orthorhombic BiOF (bismuth oxide fluoride) (space group Pbcm) by r²SCAN -> modulus of rigidity 30.6 GPa, Young's modulus 78.5 GPa, ν 0.28, volumetric mass density 9.16 g/cm^3, modulus of hydrostatic compression 60.1 GPa, AU 1.2; vs experiment: BiOF (zavaritskite, P4/nmm): density 9 g/cm³ (synthetic)